Simulation summary

Formula  Space group  Method  Selenium electric field gradient (V_zz) [×10²¹ V/m²]  Selenium electric field gradient (EFG) asymmetry parameter
Y4P3Se  I4/mmm  r²SCAN  0.94  0.00